Simulation summary

Crystal  Symmetry  Functional  Result
As1 Mn1 Rh1  P4/nmm  r2SCAN with spin–orbit coupling  MAE per unit volume -2.43 MJ/m³; E_MAE -0.64 meV per magnetic atom
B9 Mg1 N1  R-3m  r²SCAN  Frohlich parameter (hole) 1.9; electron Fröhlich coupling constant 1.1
CaEuPb2  P4/mmm  r²SCAN  plasma frequency 4.49 eV; RMS Fermi velocity 7.68 ×10⁵ m/s; ρ·λ 20.5 ×10⁻¹⁶ Ω m²; plasma frequency along the direction where it is lowest 1.90 eV; ħω_p (max) 5.33 eV; resistivity–mean free path product along the best axis 15.3 ×10⁻¹⁶ Ω m²
Sn1 Sr2  Pnma  r2SCAN with spin–orbit coupling  spin-splitting energy ΔE (VB) 0.00 meV; valence-band linear Rashba/Dresselhaus spin-splitting coefficient 0.00 eV Å; spin splitting of the conduction band 0.00 meV; spin-splitting parameter α of the conduction band 0.00 eV Å